Within r2SCAN+DMFT at 600 K with a fixed double counting, paramagnetic, MnCo5Ga2 (P4/mmm, no. 123) (double counting: fixed, bands: r2scan, kelvin: 600) is found to have a paramagnet's gap by DMFT of 0.0 eV, a paramagnet's largest lasting local moment along one axis by DMFT of 3.37 μB and a largest instantaneous local moment along one axis by DMFT of 3.57 μB.